Calculated properties

Formula & Symmetry & System & observed & Theory & Result \\
\hline
KAg2SbS3 & P-1 & - & - & r2SCAN-L & enthalpy of formation -0.54 eV atom⁻¹ \\
TiCr2Se6 & C2/m, monoclinic & - & - & r2SCAN+rVV10 & EFG tensor eigenvalue Vzz for Cr -1.65 ×10²¹ V/m²; asymmetry parameter of the electric field gradient at Cr 0.15; magnitude of the Cr quadrupole coupling constant 5.99 MHz; highest Cr NQR frequency 3.00 MHz; EFG tensor eigenvalue Vzz for Ti -2.71 ×10²¹ V/m²; asymmetry parameter of the electric field gradient at Ti 0.28 \\
Ga2Co4Mn2C & I4/mmm, tetragonal & - & - & r²SCAN & ε″ (interband, 3 eV) 15; ε″ (interband, 5 eV) 10 \\
ordered SnTe0.5Se0.5 & P2_1/c, monoclinic & - & - & r2SCAN+rVV10 & aa component of the lattice thermal conductivity tensor at 300 K (BTE with r2SCAN force constants) 1.52 W/mK; phonon thermal conductivity along b at 300 K from r²SCAN Boltzmann transport calculations 0.98 W/mK; lattice thermal conductivity κL in the c direction at 300 K from the phonon BTE with the r2SCAN functional 0.67 W/mK; κ-weighted median phonon MFP (r2SCAN, BTE, 300 K) 15.7 nm; Tr(κL)/3 of the isotopically pure material at 300 K (BTE, r2SCAN functional) 1.07 W/mK; τ_4ph⁻¹/τ_tot⁻¹ for heat-carrying modes (r2SCAN-BTE, T = 300 K) 15.9 % \\
scheelite-type barium molybdate & I4_1/a, tetragonal & - & density = 4.975 g/cm³ (298 K) & r²SCAN & density 4.90 g/cm^3; decomposition energy (negative if stable) -114 meV/atom; E_coh 5.91 eV atom⁻¹ \\
CdCa2Cs3F9 & P-3m1, trigonal & - & - & r²SCAN & conduction-band effective mass 0.68 mₑ \\
Tl3InNp2S6 & C2/m & - & - & r2SCAN+rVV10 & Fermi-level density of states 0.027 per eV per atom \\
Nb4MnO12 & P1, triclinic & for T = 300 K & - & r2SCAN+U & median free path ℓ of the phonons that carry heat 35 nm; median phonon group velocity (heat-carrying modes) 3.1 km s⁻¹; median relaxation time of heat-carrying phonons 9.2 ps \\
Al2Sr2O5 & Ima2, orthorhombic & self-trapped hole polaron & - & r²SCAN & stabilisation energy of the self-trapped state 0.48 eV; height of the level above the top of the valence band 1.66 eV; distortion energy E_dist 1.18 eV \\
Hf4BTe5 & C2/m, monoclinic & - & - & r2SCAN+rVV10 & ε″ (interband, 0.5 eV) 29; ε″ (interband, 0.75 eV) 18; ε″ (interband, 1 eV) 15; ε″ (interband, 1.25 eV) 13; ε″ (interband, 1.5 eV) 11; ε″ (interband, 2 eV) 9.1 \\
LaNi2AsN & Cmcm & - & - & r²SCAN & unscreened plasma energy ħω_pl 3.2 eV; root-mean-square Fermi velocity 0.28 ×10⁶ m/s; Allen–Dynes logarithmically averaged phonon energy 21 meV; Allen–Dynes root-mean-square phonon frequency ω2 27 meV; λ⟨(ħω)²⟩ 240 meV²; phonon energy at which the cumulative electron-phonon coupling λ(ω) reaches half its total 20 meV \\
Cr2MnNa2Se6 & C2/m, monoclinic & - & - & HSE06 & calculated VBM–CBM gap 0.30 eV \\